Calculated properties

At the r2SCAN level, Ca3Cu3Ni (C2/m) shows an average QTAIM charge of Ca of 1.31 e, an average QTAIM charge of Ni of -0.88 e and an average QTAIM charge of Cu of -1.02 e.
At the r2SCAN level, In3MgY5 (P6_3/mcm) shows an average QTAIM charge of Y of 1.34 e, an average QTAIM charge of Mg of 0.14 e and an average QTAIM charge of In of -2.27 e.